Calculated properties

Q: What does PBEsol+D3(BJ) give for KAlSe<sub>2</sub> (I4/mcm, #140)?
A: The volume of the unit cell is 383.6 Å³, the number of formula units Z is 4 and the volume per atom is 23.97 Å³.

Task: estimate the r²SCAN+D3(BJ) result for laitakarite (Bi<sub>4</sub>Se<sub>2</sub>S).
Answer: volume of the unit cell (hexagonal axes) 628.7 Å³ and number of formula units Z 3

Task: estimate the PET-OMAD-S (machine-learned potential) result for CdSiN<sub>2</sub> (I-42d, #122).
Answer: volume of the unit cell (Z = 4) 188.1 Å³

Task: estimate the r2SCAN meta-GGA result for In<sub>5</sub>AlP<sub>4</sub>Sb<sub>2</sub> (Cm, #8).
Answer: volume of the unit cell 666.3 Å³ and number of formula units Z 2

Q: What does r2SCAN meta-GGA give for Sr<sub>4</sub>IBr<sub>7</sub> (Cm, #8)?
A: The volume of the unit cell is 945.0 Å³ and the number of atoms in the cell is 24.

Q: What does DFT (PBE) give for ZnIn<sub>2</sub> (Fm-3m, #225)?
A: The volume of the unit cell is 300.2 Å³ and the number of atoms in the cell is 12.

Task: estimate the r2SCAN meta-GGA result for NbMo3Mn8 (P3m1).
Answer: volume of the unit cell 166.9 Å³ and number of atoms in the cell 12

Q: What does r2SCAN meta-GGA give for Cu<sub>2</sub>VO<sub>5</sub> (P-3m1, #164)?
A: The volume of the unit cell is 84.56 Å³ and the number of atoms in the cell is 8.

Task: estimate the PET-OMat-S (machine-learned potential) result for La<sub>4</sub>Pt<sub>2</sub>Si<sub>5</sub>Ge (Fmm2, #42).
Answer: volume of the unit cell 1071 Å³ and number of atoms in the cell 48

Task: estimate the r2SCAN meta-GGA result for Ag2ZnSnS4 (I-4).
Answer: volume of the unit cell 367.7 Å³ and number of formula units Z 2

Task: estimate the DFT (PBE) result for MgZn<sub>2</sub>O<sub>3</sub> (Imm2, #44).
Answer: volume of the unit cell 147.7 Å³, number of atoms in the cell 12 and volume per atom 12.31 Å³

Q: What does revPBE+U give for Pb<sub>2</sub>MgMoO<sub>6</sub> (I4/m, #87)?
A: The volume of the unit cell (20 atoms) is 265.6 Å³.